DFT results

[DFT-r2SCAN] β-trisilicon tetranitride, boron–hydrogen complex (B(Si)–H(i)): metastable transition level ε(0/-) measured from the VBM = 4.33 eV, metastable transition level ε(-/2-) measured from the VBM = 2.50 eV
[DFT-r2SCAN] magnesium bismuthate in #136, at T = 300 K: median mean free path of heat carriers = 75 nm, median v_g of heat-carrying phonons = 2.8 km s⁻¹, thermal-conductivity-weighted median phonon lifetime = 24 ps
[PET-OMat-S (machine-learned potential)] Mg2Pd3Au3 in Pmm2, 1 + 1 superlattice: V/N = 16.7 Å³/atom
[DFT-r2SCAN] La3Pd2RhSn3 in #189: mean Bader atomic volume of lanthanum = 22.1 Å^3, mean Bader atomic volume of rhodium = 21.5 Å^3, mean Bader atomic volume of palladium = 24.9 Å^3, mean Bader atomic volume of tin = 25.2 Å^3
[DFT-r2SCAN] Ba2O7Si2Zn in #15: ε_s = 9.0; vs experiment: static permittivity = 7.5 (ceramic, microwave frequency)
[DD-RSH-CAM] Ba3P2Se8 in #14, fluorine on the selenium site, crystallographic site 4e, x/a = 0.12, y/b = 0.55, z/c = 0.15: transition level ε(+/-) measured from the VBM = 1.68 eV, transition level ε(+/-) measured down from the CBM = 0.77 eV
[DFT-HSE06] CuHf2LaN4 in #63, vacant hafnium site: transition level ε(3-/4-) measured from the VBM = 0.86 eV, transition level ε(3-/4-) measured down from the CBM = 0.15 eV
[r2SCAN+U] CrO12P4 in #2: distance to the convex hull = 73 meV/atom, calculated density = 2.69 g/cm^3
[DFT-r2SCAN] Ca2PdZn6 in #164: absorptive part of the interband relative permittivity at 3 eV = 5.8, absorptive part of the interband relative permittivity at 5 eV = 4.1
[r2SCAN+rVV10 shifted to the HSE06 gap] C9H13F6N2O2PRu in P1: refractive index extrapolated to infinite wavelength = 1.66, high-frequency dielectric constant = 2.77, RI at 589 nm = 1.69, birefringence in the long-wavelength limit = 0.146, optical anisotropy Δn (589 nm) = 0.167, V-number = 39
[MGGAC] InRb2SbTe4 in #10, fixed Rb2YSbTe4 cell: calculated band gap = 0.90 eV
[DFT-r2SCAN] Al8Fe9Y2 in #166: E_form = -0.32 eV atom⁻¹